{"formula": "SrAuSi", "sg": "P63/mmc", "case": "neutral Si-on-Au antisite, 24-atom cell, from the pure elements", "xc": "r²SCAN+SOC", "remark": "doubtful: it includes the strain energy of another functional's geometry", "ΔE_f [eV]": 0.02}
{"formula": "Cd2Zn2S3Se", "sg": "P2", "case": "neutral Zn vacancy (next to 4 S), 32-atom cell, from the pure elements", "xc": "DFT-HSE06", "remark": "doubtful: it includes the strain energy of another functional's geometry", "ΔE_f [eV]": 5.26}
{"formula": "Ga2Al2NP3", "sg": "R3m", "case": "neutral Al-on-P antisite (next to 3 Al and 1 Ga), pure-element reservoirs, 32-atom supercell", "xc": "r²SCAN+D3(BJ)", "ΔE_f [eV]": 4.10}
{"formula": "Ca3SnF2", "sg": "Cmcm", "case": "neutral F vacancy defect, pure-element reservoirs, 24-atom supercell", "xc": "r²SCAN+D3(BJ)", "ΔE_f [eV]": 6.76}
{"formula": "Ag3TaO4", "sg": "C2/c", "case": "neutral Ag vacancy defect, lattice site 4a (0 0 0), μ_Ag at the Ag-rich limit", "xc": "DFT-r2SCAN", "ΔE_f [eV]": 0.83}
{"formula": "TiCrAlC", "sg": "P-6m2", "case": "neutral C vacancy, 32-atom cell, from the pure elements", "xc": "PET-OMat-S (machine-learned potential)", "ΔE_f [eV]": 2.31}
{"formula": "In6GaNAs6", "sg": "P1", "case": "neutral As vacancy defect (site 4 of 6), pure-element reservoirs, 42-atom supercell", "xc": "MACE-MPA-0+D3(BJ) (machine-learned potential)", "ΔE_f [eV]": 1.29}
{"formula": "Al6P2As3Sb", "sg": "P3m1", "case": "neutral P-on-As antisite (site 3 of 3), pure-element reservoirs, 48-atom supercell", "xc": "DFT-HSE06", "remark": "doubtful: it includes the strain energy of another functional's geometry", "ΔE_f [eV]": -0.16}